At the r2SCAN meta-GGA level, Cu2ZnTiS4 (copper zinc titanium sulfide) (space group Pmn2_1, #31) shows a net spin moment of 0.00 μB/atom.
At the r2SCAN+rVV10 level, Na2ThP2 (space group P-3m1) shows a ρ of 4.64 g/cc and a cohesive energy (E_coh) of 4.17 eV atom⁻¹.